Simulation summary

Q: What does optB88-vdW give for ScCuSe2 in P-421m?
A: The unit cell volume is 163.3 Å³ and the number of atoms in the cell is 8.

Task: estimate the AM05 result for ZnCd2Te3 in Cmc21.
Answer: cell volume (24 atoms) 776.5 Å³ and volume per atom 32.35 Å³

Q: What does r²SCAN+U give for AuV3O6 in Pmn21?
A: The cell volume is 885.6 Å³ and the number of atoms in the cell is 80.

Q: What does r2SCAN give for 3R-AgInO2?
A: The unit cell volume (hexagonal axes, 12 atoms) is 177.7 Å³.

Q: What does SevenNet-l3i5+D3(BJ) (machine-learned potential) give for M'-type YTaO4?
A: The volume of the conventional unit cell is 148.8 Å³, the number of formula units Z is 2 and the volume per atom is 12.40 Å³.

Task: estimate the r2SCAN result for Li2PbMnS4 in I-42m.
Answer: cell volume V (16 atoms) 333.9 Å³

Q: What does PBEsol give for WMo2 in P-3m1?
A: The unit cell volume (3 atoms) is 46.36 Å³ and the volume per atom is 15.45 Å³.

Q: What does r2SCAN give for Cu2ZnTiO4 in C2/m?
A: The unit cell volume is 184.0 Å³ and the number of atoms in the cell is 16.

Q: What does r²SCAN+rVV10 give for Sb4As2Se3 in C2/m?
A: The cell volume V (Z = 2) is 498.1 Å³.

Q: What does MACE-MPA-0 (machine-learned potential) give for Ba2BiTaO6 in Amm2?
A: The unit cell volume is 346.7 Å³, the number of formula units Z is 2 and the volume per atom is 17.34 Å³.

Q: What does SevenNet-0 (machine-learned potential) give for W2AlC in P63/mmc?
A: The cell volume is 107.3 Å³ and the number of atoms in the cell is 8.

Task: estimate the LDA result for PbSnBr6 in P312.
Answer: cell volume V 263.6 Å³, number of atoms in the cell 8 and volume per atom 32.95 Å³

Task: estimate the HSEsol result for Ag8In3Sb in R3m.
Answer: volume of the unit cell (hexagonal axes) 705.2 Å³ and number of formula units Z 3

Task: estimate the r2SCAN result for Co3Rh2Pd4 in C2/m.
Answer: volume of the unit cell 246.4 Å³ and number of atoms in the cell 18

Q: What does BEEF-vdW give for Fe3Ge in Pm-3m?
A: The volume of the unit cell is 48.68 Å³, the number of formula units Z is 1 and the volume per atom is 12.17 Å³.

Task: estimate the r²SCAN+U result for AgCrVO4 in P-1.
Answer: cell volume (Z = 6) 576.2 Å³